CuPb2 (Fm-3m); r2SCAN; unit cell volume (12 atoms) 301.1 Å³
Ba2Ag2ZnO2Te2 (I4/mmm); r²SCAN+D3(BJ); unit-cell volume 392.6 Å³; number of atoms in the cell 18
AuSn (Pnma); PET-OMAD-S (machine-learned potential); volume of the unit cell 171.4 Å³; number of formula units Z 4
NdTiO2S (P4/mmm); MACE-MPA-0 (machine-learned potential); cell volume (5 atoms) 75.54 Å³; volume per atom 15.11 Å³
Ag2Au (Immm); EAM (force field); cell volume V (6 atoms) 100.6 Å³; volume per atom 16.77 Å³
NiCo2Se4 (Fd-3m); r2SCAN; unit cell volume (Z = 8) 948.6 Å³
Sc3CoAu2 (P4/mmm); MACE-MPA-0 (machine-learned potential); volume of the unit cell (Z = 1) 109.0 Å³; volume per atom 18.16 Å³
Sn6Ge7Pb3 (Pm); r2SCAN; unit cell volume 492.0 Å³; number of formula units Z 1
K4CdBi2 (R-3m); PBEsol+D3; cell volume V (hexagonal axes, Z = 3) 926.7 Å³; volume per atom 44.13 Å³
NbCuAg (P63/mmc); r²SCAN-L; unit cell volume (Z = 2) 93.31 Å³; volume per atom 15.55 Å³
MgHg7O8 (P3m1); PBE; volume of the unit cell 284.1 Å³; number of atoms in the cell 16; volume per atom 17.76 Å³
Ca2Cu2NAs (P-6m2); PBEsol; cell volume V 98.77 Å³; number of formula units Z 1
HfZrSiP (P-6m2); PET-MAD-S 1.6 (machine-learned potential); unit cell volume (Z = 2) 151.7 Å³; volume per atom 18.96 Å³
Ga3AlP4 (I-42m); r²SCAN+rVV10; cell volume V (16 atoms) 322.9 Å³
In8Ga16AsN23 (Pm); HSEsol; unit cell volume 606.7 Å³; number of atoms in the cell 48
MgCd3S4 (P-43m); PET-MAD-S 1.6 (machine-learned potential); volume of the conventional unit cell 197.2 Å³; number of formula units Z 1